Computed values

According to r2SCAN+rVV10, Cs2RbCl3 [Cmmm, orthorhombic] has a calculated band gap of 5.92 eV. At the PET-MAD-S 1.6 (machine-learned potential) level, Ta2TiCN2 [P-6m2, hexagonal] shows a volume of 10.6 Å³ per atom.